Nb2Se9 [P-1] by r2SCAN+rVV10 => average self-force constant of Nb 341 N/m, average self-force constant of Se 134 N/m
CaNdAlO4 [I4mm] by HSE06 => phonon thermal conductivity in the direction of highest conductivity at 300 K from HSE06 Boltzmann transport calculations 7.42 W m-1 K-1
La5Zn5Ga2 [C2/m] by r2SCAN => ε″ (interband, 3 eV) 8.5, ε″ (interband, 5 eV) 8.4
NaAu5Zn [I-4m2], on the lattice of SrAu5Zn by TASK => calculated band gap 0.0 eV